DFT results

* Al4 Fe5 Nb1 in P4/mmm: r2SCAN Nb 4d contribution to N(EF) in states per eV per Nb atom 0.35, Fe 3d contribution to N(EF) in states per eV per Fe atom 0.47, Al 3p contribution to N(EF) in states per eV per Al atom 0.12
* Hg1 In1 P1 Te1 in R3m, (10-10)-plane biaxial strain: -1.5%: r2SCAN mean atomic volume 29.6 Å^3/atom
* Hägg carbide (Fe5C2): r2SCAN volume dependence of the magnetic moment, ∂ln m/∂ln V 0.82, bulk modulus under hydrostatic loading 222 GPa
* Al9 Ca1 Ni1 in P6_3/mmc: r2SCAN width of the energy range where the principal components of Re ε differ in sign 0.00 eV, average imaginary part of the interband relative permittivity (800–2500 nm) 64